## In4Sb3P (P-43m)
DFT-PBEsol results
unit cell volume (8 atoms): 257.4 Å³